First-principles data

We ran r2SCAN, harmonic on eta-Hf3N2 and found that its vibrational entropy at 298 K by r2SCAN is 124.5 J/(mol K), its highest phonon at Γ without the LO shift by r2SCAN is 519 cm⁻¹, its most imaginary phonon (negative, or 0 if there is none) by r2SCAN is 0 cm⁻¹, its lowest optical phonon at Γ (negative if imaginary) by r2SCAN is 96 cm⁻¹, its mean phonon frequency by r2SCAN is 282 cm⁻¹ and its zero-point energy by r2SCAN is 52.5 meV per atom. We ran r2SCAN on orthorhombic LaNi2SiH (Cmcm) and found that its energy above hull is 14 meV/atom, its cohesive energy is 4.71 eV/atom, its states at Fermi level is 0.32 per eV per atom, its unenhanced Sommerfeld coefficient is 3.80 mJ/(mol K²) and its density is 6.90 g/cm³. When AgH3C5O3S (P-1) is calculated with r2SCAN, the isochoric heat capacity (50 K) is 39 J/(mol K), the isochoric heat capacity (100 K) is 69 J/(mol K), the isochoric heat capacity (200 K) is 114 J/(mol K), the isochoric heat capacity (298 K) is 151 J/(mol K), the isochoric heat capacity (600 K) is 229 J/(mol K) and the isochoric heat capacity (1000 K) is 273 J/(mol K). When orthorhombic ZrSn2O6 (Cmmm) is calculated with r2SCAN, quasi-harmonic to first order, at constant pressure, with the electrons' part, if any, the heat capacity at constant pressure at 300 K by r2SCAN is 170.1 J/(mol K). When cubic WAl12 (Im-3) is calculated with r2SCAN, the isochoric heat capacity (50 K) is 36 J/(mol K), the isochoric heat capacity (100 K) is 143 J/(mol K), the isochoric heat capacity (200 K) is 255 J/(mol K), the isochoric heat capacity (298 K) is 290 J/(mol K), the isochoric heat capacity (600 K) is 315 J/(mol K) and the isochoric heat capacity (1000 K) is 321 J/(mol K). When La2Pd4GaSi3 (P-4m2) is calculated with r2SCAN, the energy above hull is 9 meV/atom, the cohesive energy is 5.04 eV/atom, the states at Fermi level is 0.55 per eV per atom, the unenhanced Sommerfeld coefficient is 12.9 mJ/(mol K²) and the density is 7.64 g/cm³. We ran r2SCAN on hexagonal Ta4AlC3 (P63/mmc) and found that its specific heat at 300 K is 0.200 J/(g K) and its electrons part of heat capacity is 1.6 J/(mol K). We ran r2SCAN on monoclinic Ag4Zn6F19 (C2) and found that its energy above hull is 87 meV/atom, its cohesive energy is 3.29 eV/atom, its states at Fermi level is 0.27 per eV per atom, its unenhanced Sommerfeld coefficient is 18.3 mJ/(mol K²) and its density is 5.08 g/cm³. We ran PBEsol+DMFT on monoclinic Zr4Ir4Fe3Co (P2/m) and found that its electronic heat capacity coefficient γ is 106.08 mJ/(mol K²). When monoclinic Ba2CoSi2O7 is calculated with r2SCAN+U, the isochoric heat capacity (50 K) is 49 J/(mol K), the isochoric heat capacity (100 K) is 107 J/(mol K), the isochoric heat capacity (200 K) is 175 J/(mol K), the isochoric heat capacity (298 K) is 216 J/(mol K), the isochoric heat capacity (600 K) is 269 J/(mol K) and the isochoric heat capacity (1000 K) is 287 J/(mol K). When orthorhombic BaCaMgP2 (Cmc21) is calculated with r2SCAN+rVV10, the vibrational entropy (50 K) is 15.5 J/(mol K), the vibrational entropy (100 K) is 50.0 J/(mol K), the vibrational entropy (200 K) is 111.5 J/(mol K), the vibrational entropy (298 K) is 156.0 J/(mol K), the vibrational entropy (600 K) is 239.5 J/(mol K) and the vibrational entropy (1000 K) is 302.0 J/(mol K). When a (0001)-oriented hexagonal TaCo3 surface (P63/mmc) (film thickness 10.3 Å) is calculated with PBEsol+DMFT, the electronic heat capacity coefficient γ is 27.456 mJ/(mol K²). When hexagonal Mg14TiZn (P-6m2) is calculated with r2SCAN, the energy above hull is 70 meV/atom, the cohesive energy is 1.84 eV/atom, the states at Fermi level is 0.44 per eV per atom, the unenhanced Sommerfeld coefficient is 16.6 mJ/(mol K²) and the density is 2.19 g/cm³. When cubic HgCd3S4 (P-43m) is calculated with r2SCAN+rVV10, harmonic, the ratio of the lowest phonon gap's upper edge to its lower (1 if there is no gap) by r2SCAN is 1.59, the zero-point energy by r2SCAN is 31.4 meV per atom and the vibrational entropy at 298 K by r2SCAN is 307.2 J/(mol K). When trigonal Ni2Pd2Au (P-3m1) (double counting: fixed, bands: r2scan, kelvin: 600) is calculated with r2SCAN+DMFT at 600 K with a fixed double counting, the magnetic ions' share of the states at the poorer edge of the gap by DMFT, taken as 0 if there is no gap or a wide band sets it is 0.00 % and the electronic heat capacity coefficient by DMFT is 79.0 mJ/(mol K²). When cubic V6IrSi (Pm-3) is calculated with r2SCAN, the energy above hull is 19 meV/atom, the cohesive energy is 5.49 eV/atom, the states at Fermi level is 1.04 per eV per atom, the unenhanced Sommerfeld coefficient is 19.68 mJ/(mol K²), the density is 8.31 g/cm³ and the formation energy with spin-orbit coupling is -0.524 eV/atom. We ran r2SCAN on Zr3Ni2Si4 (C2/m) and found that its energy above hull is 27 meV/atom, its cohesive energy is 5.88 eV/atom, its states at Fermi level is 0.36 per eV per atom, its unenhanced Sommerfeld coefficient is 7.65 mJ/(mol K²) and its density is 6.06 g/cm³. When hexagonal ZrCoAl (P-62m) is calculated with r2SCAN, the energy above hull is 9 meV/atom, the cohesive energy is 5.18 eV/atom, the states at Fermi level is 0.58 per eV per atom, the unenhanced Sommerfeld coefficient is 4.14 mJ/(mol K²) and the density is 6.22 g/cm³. When monoclinic SrSe2F10 (C2/c) is calculated with r2SCAN+rVV10, the vibrational entropy (50 K) is 36 J/(mol K), the vibrational entropy (100 K) is 105 J/(mol K), the vibrational entropy (200 K) is 231 J/(mol K), the vibrational entropy (298 K) is 332 J/(mol K), the vibrational entropy (600 K) is 536 J/(mol K) and the vibrational entropy (1000 K) is 697 J/(mol K). When tetragonal Cr4BC (I422) is calculated with PBEsol+DMFT, the electronic heat capacity coefficient γ is 15.030 mJ/(mol K²). We ran r2SCAN, harmonic on HfPd5 (Cmmm) and found that its ratio of the lowest phonon gap's upper edge to its lower (1 if there is no gap) by r2SCAN is 1, its zero-point energy by r2SCAN is 25.3 meV per atom and its vibrational entropy at 298 K by r2SCAN is 222.6 J/(mol K). We ran PBEsol+DMFT on MgTaCo2 (Fm-3m) and found that its electronic heat capacity coefficient γ is 18.132 mJ/(mol K²). When Hg2UF6 (P-31m) is calculated with r2SCAN+rVV10, the energy above hull is 30 meV/atom, the cohesive energy is 4.25 eV/atom, the states at Fermi level is 0.28 per eV per atom, the unenhanced Sommerfeld coefficient is 5.94 mJ/(mol K²), the density is 8.12 g/cm³ and the formation energy with spin-orbit coupling is -2.837 eV/atom. We ran r2SCAN on orthorhombic PdCu2Zn8 (Imm2) and found that its energy above hull is 77 meV/atom, its cohesive energy is 2.28 eV/atom, its states at Fermi level is 0.26 per eV per atom, its unenhanced Sommerfeld coefficient is 6.7 mJ/(mol K²) and its density is 8.26 g/cm³. We ran r2SCAN on orthorhombic YMn2CP (Cmcm) and found that its energy above hull is 67 meV/atom, its cohesive energy is 5.04 eV/atom, its states at Fermi level is 0.20 per eV per atom, its unenhanced Sommerfeld coefficient is 2.35 mJ/(mol K²) and its density is 5.73 g/cm³. When rhombohedral LaScTe2 (R3m) is calculated with r2SCAN+rVV10, the energy above hull is 38 meV/atom, the cohesive energy is 4.93 eV/atom, the states at Fermi level is 0.44 per eV per atom, the unenhanced Sommerfeld coefficient is 4.12 mJ/(mol K²), the density is 6.22 g/cm³ and the formation energy with spin-orbit coupling is -1.557 eV/atom. We ran r2SCAN on BaMgIr (P4/nmm) and found that its energy above hull is 61 meV/atom, its cohesive energy is 3.88 eV/atom, its states at Fermi level is 0.53 per eV per atom, its unenhanced Sommerfeld coefficient is 3.75 mJ/(mol K²), its density is 7.73 g/cm³ and its formation energy with spin-orbit coupling is -0.220 eV/atom. When monoclinic Cu3TaTeSe2S (Cm) is calculated with r2SCAN, the vibrational entropy (50 K) is 39.2 J/(mol K), the vibrational entropy (100 K) is 108.8 J/(mol K), the vibrational entropy (200 K) is 216.8 J/(mol K), the vibrational entropy (298 K) is 289.6 J/(mol K), the vibrational entropy (600 K) is 424.8 J/(mol K) and the vibrational entropy (1000 K) is 525.6 J/(mol K). When tetragonal La2Pt3AuGe4 (P-4m2) is calculated with r2SCAN, the energy above hull is 17 meV/atom, the cohesive energy is 5.34 eV/atom, the states at Fermi level is 0.45 per eV per atom, the unenhanced Sommerfeld coefficient is 10.7 mJ/(mol K²), the density is 11.33 g/cm³ and the formation energy with spin-orbit coupling is -0.946 eV/atom. We ran r2SCAN on tetragonal ZrNiIrZn (I-4m2) and found that its energy above hull is 67 meV/atom, its cohesive energy is 5.31 eV/atom, its states at Fermi level is 0.32 per eV per atom, its unenhanced Sommerfeld coefficient is 2.96 mJ/(mol K²), its density is 11.39 g/cm³ and its formation energy with spin-orbit coupling is -0.566 eV/atom. We ran PBEsol+DMFT on IrRh2Ga3 (P4/mmm) and found that its electronic heat capacity coefficient γ is 5.226 mJ/(mol K²). We ran r2SCAN on monoclinic Y6PS5 (C2/m) and found that its energy above hull is 0.0 meV/atom, its cohesive energy is 5.81 eV/atom, its states at Fermi level is 0.39 per eV per atom, its unenhanced Sommerfeld coefficient is 10.9 mJ/(mol K²) and its density is 4.68 g/cm³.